First-principles data

- K$_{6}$Pb$_{2}$O$_{5}$ (No. 2): r2SCAN with spin–orbit coupling spin splitting of the valence band 0.00 meV, spin-splitting parameter α of the valence band 0.00 eV Å, magnitude of the conduction-band spin splitting 0.00 meV, spin-splitting coefficient α for conduction electrons 0.00 eV Å
- F-43m CuI(110) on F-43m CdS(110): r2SCAN+rVV10 with HSE06 band edges (remark: not checked against measurements) ΔE$_{v}$ (CuI relative to CdS) 1.17 eV, ΔE$_{c}$ (CuI relative to CdS) 1.61 eV
- (001)-oriented AgInAl$_{4}$Te$_{8}$ surface (No. 5), Te-terminated, with Al, Te, Te and InAl beneath, from the bulk band edges: r2SCAN+rVV10 E$_{vac}$ − E$_{CBM}$ 4.35 eV
- A-type La$_{2}$O$_{3}$, pair made of a silicon atom occupying a lanthanum lattice site and a strontium atom occupying a lanthanum lattice site: PBE0 complex binding energy for Si$_{\mathrm{La}}^{•}$ + Sr$_{\mathrm{La}}^{×}$ -> (Si$_{\mathrm{La}}$–Sr$_{\mathrm{La}}$)$^{•}$ (> 0 is attractive) 0.58 eV, complex binding energy for Si$_{\mathrm{La}}^{•}$ + Sr$_{\mathrm{La}}$′ -> (Si$_{\mathrm{La}}$–Sr$_{\mathrm{La}}$)$^{×}$ (> 0 is attractive) 0.31 eV, complex binding energy for Si$_{\mathrm{La}}$′ + Sr$_{\mathrm{La}}$′ -> (Si$_{\mathrm{La}}$–Sr$_{\mathrm{La}}$)′′ (> 0 is attractive) 0.03 eV
- Cs$_{3}$LaPm$_{2}$S$_{6}$ (No. 12): r2SCAN+rVV10 (remark: 4f levels left out) formation energy relative to the convex hull 3 meV atom⁻¹, mass density 4.55 g/cc
- BaMo$_{3}$Se$_{3}$ (No. 176): DFT-r2SCAN slope of ω(P) for the highest-energy phonon 1.8 cm-1/GPa, −∂ln ν/∂ln V for the topmost phonon mode 0.35, smallest Gruneisen parameter of phonon modes at 50 cm-1 and above 0.35, volumetric elastic modulus 56 GPa
- m-HfO$_{2}$, pair made of an aluminum atom occupying a hafnium lattice site and a lutetium atom occupying a hafnium lattice site: DFT-HSE06 (remark: the host may rearrange around Al_Hf–Lu_Hf(+1); a lower state of Al_Hf–Lu_Hf(+1) may be missing) magnetic moment (q = +1) 1 Bohr magnetons
- Ba$_{5}$Ge$_{4}$ (No. 12): DFT-r2SCAN solar absorptance of an opaque sample 57 %, luminous transmittance T$_{lum}$ for a 10 nm thin film 33 %, hyperbolic bandwidth 0.00 eV, average interband dielectric loss factor ε″ over the 800–2500 nm band 12
- Cs$_{9}$Fe$_{2}$O$_{8}$ (No. 15): r2SCAN+U J$_{s}$ 0.22 T, DOS spin polarization at E$_{F}$ 100 %
- cubic double perovskite Ba$_{2}$YbTaO$_{6}$: DFT-HSE06 net spin moment 0.10 μB per atom
- YOF (P21/c), S on F's site: r2SCAN with HSE06 band edges (remark: further charges may be stable) zero-phonon line energy E$_{ZPL}$ for capture of an electron by the defect with charge 0 4.80 eV, d$_{FC}$ (electron capture, initial charge state 0) 1.36 eV, average phonon energy for electron capture in charge state 0 50 meV, lower-bound estimate of the Huang–Rhys parameter S for electron trapping in charge state 0 27.4, E$_{em}$ (radiative e⁻ capture, initial charge 0) 3.44 eV
- C$_{11}$H$_{10}$O$_{4}$ (No. 2): r2SCAN+rVV10 ΔE$_{f}$ -0.29 eV atom⁻¹
- FrHgF$_{4}$ (No. 15): r2SCAN shifted to the HSE06 gap theoretical absorption threshold measured from the band-gap energy 0.02 eV, optical absorption edge at 10 μm⁻¹ (direct transitions only) 2.28 eV, direct absorption coefficient at 589 nm 0.00 per μm, maximum theoretical PV efficiency for a 0.5-micrometer-thick absorber (direct absorption only) 11.6 %
- Cr(BF$_{4}$)F (No. 15): r2SCAN+U mean phonon frequency ⟨ω⟩ for Cr atoms 226 cm⁻¹, mean phonon frequency ⟨ω⟩ for B atoms 900 cm⁻¹, mean phonon frequency ⟨ω⟩ for F atoms 338 cm⁻¹
- C$_{19}$H$_{9}$F$_{6}$O$_{3}$P (No. 167), oxygen-site vacancy, μ$_{i}$ fixed by the host's decomposition phases: r2SCAN+rVV10 with HSE06 band edges formation energy for E$_{F}$ in the middle of the band gap 0.72 eV
- chalcopyrite ZnSnN$_{2}$ (No. 122): DFT-r2SCAN shear modulus G 69 GPa, Young's modulus 179 GPa